Ba3CdTi4O12 (Im-3m, No. 229); HSE06; net moment: 0.00 μB per formula unit